formula & symmetry & theory & result \\
\hline
La2Pd4GeSb3 & P-4m2 & r2SCAN & unit-cell volume (Z = 1) 220.7 Å³ \\
alpha-Ta & - & revTPSS & unit-cell volume (2 atoms) 35.55 Å³ \\
gold aluminum oxide AuAlO$_{2}$ & R3m & PBEsol & unit-cell volume (hexagonal axes) 150.0 Å³; number of formula units Z 3 \\
hcp Ag & P63/mmc & PBE & unit-cell volume (2 atoms) 35.73 Å³; volume per atom 17.86 Å³ \\